First-principles data

Calculations on TiTaC₂ (P4/mmm, #123) with DFT (r2SCAN) yield a unit cell volume (Z = 1) of 42.78 Å³.

Calculations on Hf2Cd (I4/mmm) with DFT-PBE yield a unit cell volume (6 atoms) of 132.0 Å³.

With DFT-PBEsol, we obtain for Ti₂Te (C2/m, #12) a unit cell volume of 472.8 Å³ and a number of formula units Z of 8.

With vdW-DF-cx, we obtain for Mg₂PtRhCu₄ (I4/mmm, #139) a unit cell volume (Z = 2) of 214.4 Å³ and a volume per atom of 13.40 Å³.

With DFT-PBE, we obtain for rocksalt GdN a unit cell volume (Z = 4) of 123.8 Å³.

With DFT (r2SCAN), we obtain for Cs3ZnAlO4 (C2) a unit cell volume of 756.4 Å³ and a number of atoms in the cell of 36.

Calculations on ordered AlP₀.₇₅As₀.₂₅ (I4̄2m, #121) with GFN1-xTB (tight binding) yield a unit cell volume (16 atoms) of 342.8 Å³.

Calculations on ReNb2S2Se4 (P3m1) with rVV10 yield a unit cell volume of 191.4 Å³ and a number of formula units Z of 1.

With DFT (r2SCAN), we obtain for B1-MoN (Fm-3m) a unit cell volume (8 atoms) of 81.15 Å³.

Calculations on BeHg3S4 (R3m) with DFT-PBEsol yield a unit cell volume (hexagonal axes, 24 atoms) of 539.2 Å³ and a volume per atom of 22.46 Å³.

With MACE-MPA-0 (machine-learned potential), we obtain for Li2NiMn3O8 (R3m) a unit cell volume (hexagonal axes, Z = 3) of 434.3 Å³ and a volume per atom of 10.34 Å³.

With PET-MAD-S 1.6 (machine-learned potential), we obtain for HgZnSe₂ (R3m, #160) a unit cell volume (hexagonal axes) of 312.9 Å³ and a number of formula units Z of 3.

Calculations on M-type hexaferrite BaFe₁₂O₁₉ with r2SCAN+U yield a unit cell volume (64 atoms) of 702.1 Å³.

Calculations on Co₂PtGe (Fm3̄m, #225) with DFT-PBE yield a unit cell volume (Z = 4) of 208.3 Å³.

Calculations on LiPdPb (P6₃/mmc, #194) with DFT (r2SCAN) yield a unit cell volume (Z = 2) of 112.6 Å³.

With PET-OMat-S+D3(BJ) (machine-learned potential), we obtain for Cd₂AsI (P3m1, #156) a unit cell volume (Z = 1) of 133.0 Å³.